We ran Eliashberg theory (on r2SCAN's linear response, with PBEsol's spin-orbit correction) on hexagonal Li$_2$PtGe$_3$ (lithium platinum germanide) (P6$_3$/mmc) (spin-orbit: if heavy) and found that its T$_c$ (isotropic Migdal–Eliashberg) is 0.3 K, its superconducting transition temperature from anisotropic Eliashberg theory in r2SCAN, including any correction for spin-orbit coupling is 0.3 K, its electron-phonon interaction constant λ is 0.43, its logarithmic average phonon frequency ω$_{log}$ in r2SCAN, including any spin-orbit correction is 10.5 meV, its Sommerfeld coefficient γ (r2SCAN, SOC-corrected where applicable) is 3.27 mJ/(mol K²) and its London magnetic penetration depth of the defect-free crystal (r2SCAN plus any SOC correction) is 77 nm.
We ran isotropic Eliashberg theory in r2SCAN on La4P2Br3 (P-3m1) and found that its T$_c$ (isotropic Migdal–Eliashberg) is 0.2 K.
We ran isotropic Eliashberg theory in r2SCAN on cubic Sc$_6$Al$_2$C (scandium aluminum carbide) (Fm$\bar{3}$m) and found that its T$_c$ (isotropic Migdal–Eliashberg) is 0.0 K.
We ran isotropic Eliashberg theory in r2SCAN on YB (R-3m) and found that its T$_c$ (isotropic Migdal–Eliashberg) is 4.2 K.